Computed values

Formula  Symmetry  Case  Theory  Result
Ba2AsSe3Br  Pnma, orthorhombic  bromine-on-selenium antisite, Wyckoff position 8d at (0.21, 0.0, 0.42)  r2SCAN+rVV10 with HSE06 band edges  zero-phonon line for hole capture in charge state -1 1.45 eV; Franck-Condon shift dFC for capture of a hole by a center of charge -1 0.45 eV; average phonon energy for hole capture in charge state -1 19 meV; lower bound on the Huang–Rhys factor S for hole capture in charge state -1 23.7; crossing-point barrier for nonradiative multiphonon hole capture by the center in charge state -1 0.55 eV; emission maximum assuming radiative hole capture by a center of charge -1 1.00 eV
HfTiMnNi  P4mm, tetragonal  -  MACE-MPA-0 (machine-learned potential)  B0 147 GPa
BaZn(CN2)2  Pbca, orthorhombic  (010) surface plane, top layer ZnN2, then C  r2SCAN meta-GGA  outward displacement of the outermost Zn atoms relative to the slab centre -0.33 Å
magnesium orthovanadate (Mg3V2O8)  Cmce, orthorhombic  -  r2SCAN meta-GGA  B0 120 GPa